Calculated properties

Crystal & Symmetry & Functional & Result \\
\hline
L10 NiFe & No. 123 & DFT (PBEsol) & unit cell volume (2 atoms) 21.49 Å³ \\
Tc$_{3}$Ge & No. 194 & r2SCAN meta-GGA & cell volume V 113.2 Å³; number of formula units Z 2 \\
rosiaite (lead metaantimonate) & - & DFT (PBEsol) & volume of the conventional unit cell (9 atoms) 132.2 Å³ \\
SnZnPbSe$_{4}$ & No. 82 & r2SCAN meta-GGA & conventional cell volume (Z = 2) 440.9 Å³ \\
TiZr$_{2}$S$_{4}$Se$_{2}$ & No. 8 & r²SCAN+D3(BJ) & conventional cell volume 404.4 Å³; number of formula units Z 2 \\
CoAlB & Cmcm & r2SCAN meta-GGA & unit cell volume 120.8 Å³; number of formula units Z 4; volume per atom 10.07 Å³ \\
AcAg3(PO4)3 & Fm-3c & r2SCAN meta-GGA & unit cell volume (152 atoms) 2230 Å³; volume per atom 14.67 Å³ \\
calomel (mercurous chloride) & - & PBEsol+D3(BJ) & volume of the conventional unit cell (8 atoms) 201.2 Å³ \\
NbPbSrNaO$_{6}$ & No. 216 & DFT (PBEsol) & cell volume (40 atoms) 546.8 Å³; volume per atom 13.67 Å³ \\
Bi$_{3}$KO$_{4}$I$_{2}$ & No. 38 & r2SCAN meta-GGA & unit-cell volume 457.0 Å³; number of atoms in the cell 20 \\
GaInN$_{2}$ & No. 156 & PET-OMAD-S (machine-learned potential) & cell volume 161.2 Å³; number of formula units Z 3; volume per atom 13.43 Å³ \\
Zr$_{3}$HfN$_{4}$ & No. 221 & r2SCAN meta-GGA & unit cell volume 95.38 Å³; number of formula units Z 1 \\
SnGe & P63mc & DFT (PBEsol) & volume of the unit cell 114.0 Å³; number of formula units Z 2 \\
SnBaO$_{2}$S & No. 123 & r2SCAN meta-GGA & cell volume (5 atoms) 90.00 Å³ \\
Pa$_{2}$MnO$_{6}$ & No. 164 & r²SCAN+U & unit cell volume 115.2 Å³; number of formula units Z 1 \\
β-zirconium monosilicide & - & SOGGA & unit cell volume 137.1 Å³; number of formula units Z 4 \\